DFT results

| formula | symmetry | method | result |
|---|---|---|---|
| tetragonal RuLa5Te4 | I4/m | r2SCAN+rVV10 | unit cell volume (20 atoms) 658.8 Å³; volume per atom 32.94 Å³ |
| hexagonal lithium persulfide | P-62m | PBE+D3 | unit cell volume 193.8 Å³; number of atoms in the cell 12; volume per atom 16.15 Å³ |
| rhombohedral AgGeAsSe | R3m | r2SCAN+rVV10 | unit cell volume (hexagonal axes, 12 atoms) 292.3 Å³ |
| tetragonal PbGeF4 | P4/nmm | r2SCAN+rVV10 | unit cell volume 172.7 Å³; number of formula units Z 2 |
| AlSe | C2/m | rev-vdW-DF2 | unit cell volume 205.5 Å³; number of formula units Z 4 |
| GaAl4As5 | R3m | LDA | unit cell volume (hexagonal axes) 669.1 Å³; number of atoms in the cell 30; volume per atom 22.30 Å³ |
| monoclinic Al3ZnMg | P2_1/m | r2SCAN | unit cell volume 174.7 Å³; number of formula units Z 2 |
| orthorhombic Bi2Se3 | Pnma | PET-MAD-S 1.6 (machine-learned potential) | unit cell volume 600.3 Å³; number of formula units Z 4; volume per atom 30.02 Å³ |
| orthorhombic LaOS | Cmce | r2SCAN | unit cell volume (24 atoms) 469.4 Å³ |
| tetragonal ScSbTe | P4/nmm | vdW-DF-cx | unit cell volume (Z = 2) 156.9 Å³; volume per atom 26.15 Å³ |
| orthorhombic magnesium tantalate | Cmmm | r2SCAN | unit cell volume (Z = 4) 413.7 Å³ |
| trigonal Sn6Cu3Ag2Pd | P3m1 | r2SCAN | unit cell volume (Z = 1) 244.1 Å³ |
| hexagonal W2Hf3Si3 | P6_3/mcm | MACE-MPA-0 (machine-learned potential) | unit cell volume (16 atoms) 262.6 Å³ |
| orthorhombic Zn3Ca2 | Immm | PBEsol | unit cell volume (Z = 2) 218.2 Å³ |
| PuCoBC | P4/nmm | r2SCAN | unit cell volume (8 atoms) 94.72 Å³; volume per atom 11.84 Å³ |
| tetragonal Hg2CdMgSe4 | I-42m | PBEsol | unit cell volume (16 atoms) 449.0 Å³ |
| tetragonal Ni4Ta5P4 | I4/m | r2SCAN | unit cell volume (Z = 2) 342.7 Å³ |
| rhombohedral Zn4PbTe5 | R-3m | PBEsol | unit cell volume (hexagonal axes, Z = 3) 735.1 Å³ |
| rock-salt SnAs | Fm-3m | revTPSS | unit cell volume (8 atoms) 187.7 Å³; volume per atom 23.46 Å³ |
| orthorhombic Ca3BaO4 | Cmmm | LDA | unit cell volume 239.3 Å³; number of formula units Z 2 |
| AlLaZnIn2 | I-4m2 | r2SCAN+SOC | unit cell volume 237.0 Å³; number of formula units Z 2 |
| tetragonal Ca6CTeCl6 | P4/mmm | PET-OMat-S (machine-learned potential) | unit cell volume (14 atoms) 379.8 Å³; volume per atom 27.13 Å³ |
| orthorhombic AlCo2Mo2 | Immm | PBEsol | unit cell volume 131.1 Å³; number of formula units Z 2; volume per atom 13.11 Å³ |
| orthorhombic BiLaO2IBr | Imm2 | rev-vdW-DF2 | unit cell volume 575.2 Å³; number of atoms in the cell 24 |